According to SevenNet-0+D3(BJ) (machine-learned potential), SrLa2Te2F4 [I4/mmm, No. 139] has a shear modulus (VRH average) of 27.49 GPa, a VRH Young's modulus of 71.68 GPa, a C11 of 108.9 GPa, a C12 of 50.87 GPa, a C13 of 41.89 GPa and a C33 of 74.05 GPa. According to PET-OMat-S (machine-learned potential), Al5PAs3Sb [R3m, No. 160] has a shear modulus (VRH average) of 37.19 GPa, a VRH Young's modulus of 93.57 GPa, a C11 of 117.5 GPa, a C12 of 38.19 GPa, a C13 of 33.66 GPa and a C33 of 134.1 GPa.